Computed values

Task: estimate the r2SCAN+rVV10 result for KSmTe2 [R-3m] (remark: 4f levels left out).
Answer: linear pressure coefficient of E_g -80.2 meV/GPa, calculated dE_g/d ln V 2.48 eV, calculated rate of change of the minimum vertical gap with the natural logarithm of volume 2.04 eV and bulk modulus 31.0 GPa

Q: What does r2SCAN+U give for lanthanum manganese aluminum oxide (LaMnAl11O19) [P63mc, no. 186]?
A: The linear pressure coefficient of E_g is 14.3 meV/GPa, the calculated dE_g/d ln V is -2.91 eV, the calculated rate of change of the minimum vertical gap with the natural logarithm of volume is -2.91 eV, the d(log moment)/d(log volume) is 0.02 and the bulk modulus is 204 GPa.

Task: estimate the r2SCAN+rVV10 result for C9H6FNO3S [P-1, no. 2].
Answer: linear pressure coefficient of E_g -100 meV/GPa, calculated dE_g/d ln V 1.27 eV, calculated rate of change of the minimum vertical gap with the natural logarithm of volume 1.27 eV and bulk modulus 12.7 GPa

Task: estimate the DFT (r2SCAN) result for SrRhTeO6 [P-31c].
Answer: linear pressure coefficient of E_g -8.5 meV/GPa, calculated dE_g/d ln V 0.81 eV, calculated rate of change of the minimum vertical gap with the natural logarithm of volume 0.24 eV, d(log moment)/d(log volume) 0.07 and bulk modulus 95.1 GPa